Simulation summary

1. orthorhombic CdMgSSe in Pmm2, orthorhombic, (010)-plane biaxial strain: +1.6%: BEEF-vdW V/N 27.2 Å^3/atom